r2SCAN meta-GGA predicts that Pb₄STe₃ (space group #12) (+0.75% strain applied along the [010] axis) has a maximum distance from Pb to its first-shell neighbors of 3.271 angstrom and an avg. transverse strain εT of -0.236 %.